1. Ge3SnO8 (#12): DFT-r2SCAN cell volume V 240.1 Å³, number of formula units Z 2
2. Si2GeC (#8): DFT-HSE06 cell volume V (Z = 4) 253.1 Å³, volume per atom 15.82 Å³
3. Ti4WC4 (#87): DFT-r2SCAN cell volume V (Z = 2) 200.7 Å³, volume per atom 11.15 Å³
4. Fe2Ga2GeN5 (#5): DFT-r2SCAN cell volume V 227.2 Å³, number of formula units Z 2
5. GaNbSbO5 (C2/c): r2SCAN+rVV10 cell volume V 1641 Å³, number of atoms in the cell 128
6. HfZnCuAl (#216): DFT-r2SCAN cell volume V (Z = 4) 244.4 Å³, volume per atom 15.28 Å³
7. BaTmCuS3 (#11): DFT-r2SCAN cell volume V 284.4 Å³, number of formula units Z 2, volume per atom 23.70 Å³
8. Cd5Se4Te (#119): DFT-PBEsol cell volume V 587.6 Å³, number of atoms in the cell 20
9. Na2CuInF8 (#2): DFT-r2SCAN cell volume V 152.6 Å³, number of atoms in the cell 12
10. Ge2Bi2Se5 (Cm): PET-OMat-S (machine-learned potential) cell volume V (18 atoms) 515.6 Å³
11. Ca3Pd4In4 (Immm): DFT-r2SCAN cell volume V 491.7 Å³, number of formula units Z 2
12. TaNbS4 (#187): PBE+D3(BJ) cell volume V 113.0 Å³, number of formula units Z 1
13. BeZn3Cd6S2Te8 (#1): MACE-MPA-0 (machine-learned potential) cell volume V (20 atoms) 613.3 Å³, volume per atom 30.67 Å³
14. Ag5(AsO4)2 (#81): DFT-r2SCAN cell volume V (15 atoms) 223.7 Å³
15. Mg3Cd3Se5Te (#156): MACE-MPA-0 (machine-learned potential) cell volume V (Z = 1) 356.9 Å³
16. CdHF (#216): DFT-r2SCAN cell volume V (Z = 4) 147.9 Å³, volume per atom 12.33 Å³